DFT results

At the vdW-DF2 level, ZrRu2N (space group P4/nmm) (at the lattice parameters of ZrNb2N) shows a theoretical energy band gap of 0.0 eV. According to r2SCAN, CaCuZn (space group Pnma) has a theoretical energy band gap of 0.0 eV. According to HLE17, alpha-CsCl (space group Pm-3m) (structure from r2SCAN with the rVV10 vdW correction) has a theoretical energy band gap of 6.7 eV. Measurements on CsCl (Pm-3m) find a band gap of 8.3 eV. According to HSE06, Cs4CdPdTe4 (space group Ibam) has a theoretical energy band gap of 1.6 eV. According to HSE06, Cs3Au2Br (space group Immm) has a theoretical energy band gap of 3.1 eV. At the DD-RSH-CAM level, Zr2CN4 (space group P-3m1) shows a theoretical energy band gap of 3.4 eV. According to G0W0 with spin-orbit coupling, Sr4As2O (space group I4/mmm) has a theoretical energy band gap of 2.3 eV. According to r2SCANh, LiCu5Ta2Te8 (space group P-4m2) has a theoretical energy band gap of 1.4 eV.